Crystal	Symmetry	Case	Method	Remark	Electron effective mass m* [m_0]	experiment
KYSiSe2S2	P21	-	SCAN+rVV10	doubtful	1.41	-
H4K2Pt	P42/mnm	-	r2SCAN	-	0.77	-
Bi2Ca2O5	P-1	-	r2SCAN	-	3.30	-
Na2LiIrO4	P2/m	-	r2SCAN	-	8.90	-
TlMgZnBO3Br2	R3	-	mBEEF	-	0.58	-
KMgIrCl6	P-31c	-	r2SCAN+rVV10	-	14.00	-
2H-CuGaO2	-	-	r2SCAN	-	0.50	-
SSeW	P-6m2	-	r2SCAN+rVV10	-	0.44	-
Nb2O5	P212121	-	r2SCAN	-	4.90	Nb2O5 (α): electron mass = 4 m_e (oxygen-deficient, n-type, Seebeck effect)
CdF6Rb2Zn	Fm-3m	-	BEEF-vdW	-	0.45	-
CsLaMgTe3	Cmcm	-	r2SCAN+rVV10	-	0.67	-
As2BGa2P	Imm2	biaxially strained by +1% in the (001) plane	r2SCAN+D3(BJ)	-	0.30	-